Simulation summary

GaN covered by a-Ho0.8Zr0.2O1.37N0.15 by r2SCAN (remark: a learned potential made the glass) → dielectric layer mass density 7.896 g/cm^3, gate dielectric optical permittivity ε_opt 4.147
monoclinic Y5Ir2O12 (No. 12) by r2SCAN → mean Ir spin magnetic moment including the spin polarization it induces 1.5 μB
rhombohedral carbonyl sulfide (No. 160), under an applied pressure of 3 GPa by r2SCAN → calculated bandgap energy 4.8 eV
WTe2 on MoTe2 by r2SCAN+rVV10 → binding energy E_b 17.1 meV/Å^2, vertical distance between the layers 3.90 Å, interface dipole (ID) -0.0478 eV